Simulation summary

| formula | space group | method | result |
|---|---|---|---|
| VPt2Ni2 | C2/m | DFT-HSE06 | cell volume 127.5 Å³; number of formula units Z 2 |
| Mg2IrSi | P63/mmc | DFT-r2SCAN | cell volume V 132.8 Å³; number of atoms in the cell 8 |
| TaCo2Ga | Fm-3m, No. 225 | DFT-PBEsol | cell volume 203.2 Å³; number of formula units Z 4; volume per atom 12.70 Å³ |
| CaPb | P4/mmm, No. 123 | PET-OMAD-S (machine-learned potential) | volume of the unit cell (2 atoms) 57.29 Å³ |
| Cd2SiGeP3Bi | P1, No. 1 | DFT (LDA) | volume of the conventional unit cell 188.7 Å³; number of atoms in the cell 8 |
| In6BSb7 | R3, No. 146 | DFT-PBEsol | unit cell volume (hexagonal axes) 1324 Å³; number of formula units Z 3 |
| Cs4HgP2 | R-3m, No. 166 | DFT-r2SCAN | cell volume V (hexagonal axes, Z = 3) 950.4 Å³; volume per atom 45.26 Å³ |
| Ta3W3Ru2 | Immm, No. 71 | DFT-r2SCAN | volume of the conventional unit cell (Z = 2) 257.0 Å³ |
| TaNb4 | Fmmm | DFT-PBE | conventional cell volume (20 atoms) 362.7 Å³ |
| magnesium selenate (MgSeO4) | Cmcm, No. 63 | DFT-PBE | volume of the unit cell (24 atoms) 306.3 Å³ |
| sodium plumbite (Na2PbO2) | C2/c, No. 15 | SCAN | unit-cell volume 379.2 Å³; number of atoms in the cell 20; volume per atom 18.96 Å³ |
| VMoCr2C2 | Pm, No. 6 | HSE03 | unit cell volume (Z = 1) 62.35 Å³ |
| Ga3InN4 | Cm, No. 8 | MACE-MPA-0 (machine-learned potential) | unit-cell volume 202.2 Å³; number of formula units Z 2 |
| S3O4 | Pmmm, No. 47 | PBE+D3(BJ) | unit cell volume (Z = 2) 230.0 Å³; volume per atom 16.43 Å³ |
| K2CrO3 | C2/c, No. 15 | DFT-r2SCAN | cell volume V 367.2 Å³; number of formula units Z 4; volume per atom 15.30 Å³ |
| Lu3TeSe2H3 | R32, No. 155 | DFT-PBEsol | unit-cell volume (hexagonal axes) 429.2 Å³; number of formula units Z 3 |
| BaLa2PbO6 | R-3, No. 148 | DFT-r2SCAN | cell volume V (hexagonal axes, Z = 3) 538.2 Å³ |
| Ti4MoC3N2 | P63/mmc, No. 194 | DFT-r2SCAN | cell volume V (Z = 2) 197.2 Å³; volume per atom 9.860 Å³ |
| CsRbSiO3 | C2/m, No. 12 | DFT-r2SCAN | cell volume 470.4 Å³; number of formula units Z 4 |
| Sr3IrO5 | Pnnm | DFT-r2SCAN | unit-cell volume 525.6 Å³; number of formula units Z 4; volume per atom 14.60 Å³ |
| double perovskite Pb2MgTeO6 | R-3, No. 148 | DFT-r2SCAN | unit cell volume (hexagonal axes, Z = 3) 383.4 Å³ |
| Na2Ba4C12H7 | P3m1, No. 156 | r2SCAN+rVV10 | volume of the unit cell 365.5 Å³; number of formula units Z 1; volume per atom 14.62 Å³ |
| AgCu2VSe4 | P-42m | DFT-HSE06 | unit cell volume 200.2 Å³; number of formula units Z 1 |
| SnGa | P63mc, No. 186 | DFT-PBE | unit cell volume (Z = 2) 119.6 Å³ |
| CuGaSSe | P3m1, No. 156 | DFT-PBEsol | volume of the unit cell 81.84 Å³; number of formula units Z 1 |
| europium hexaboride (EuB6) | Pm-3m, No. 221 | PBEsol, at 300 K with vibrations, on the crystal relaxed again in that | unit cell volume (7 atoms) 71.19 Å³ |
| magnesium sulfide (MgS) | F-43m, No. 216 | SCAN | unit-cell volume (8 atoms) 180.8 Å³ |
| bismuth oxyselenide (Bi2O2Se) | I4/mmm, No. 139 | DFT-r2SCAN | volume of the unit cell (Z = 2) 186.2 Å³ |
| BN | F-43m | DFT-r2SCAN | unit-cell volume (Z = 4) 47.05 Å³ |
| NaAgCl2 | R-3m, No. 166 | DFT (LDA) | unit cell volume (hexagonal axes, Z = 3) 242.3 Å³; volume per atom 20.19 Å³ |
| PbSrTa2O6 | P4/mmm | DFT-PBEsol | unit cell volume 130.8 Å³; number of atoms in the cell 10 |
| In2SeS | Cm, No. 8 | PBE+D3(BJ) | unit-cell volume 787.9 Å³; number of formula units Z 8; volume per atom 24.62 Å³ |